Computed values

Compound, Symmetry, System, Theory, Thermoelectric power at 600 K and a carrier density of 1e+18 cm⁻³ [uV/K], Thermoelectric power at 600 K and a carrier density of 1e+19 cm⁻³ [uV/K], Thermoelectric power at 600 K and a carrier density of 1e+20 cm⁻³ [uV/K], Thermoelectric power at 600 K and a carrier density of 1e+21 cm⁻³ [uV/K]
Zn2TiO4, Fd-3m, holes, r²SCAN + SOC, 776, 578, 382, 204